Simulation summary

r²SCAN predicts that Nb5GaSn2 in I4/mcm has a formation energy of -0.3 eV/atom.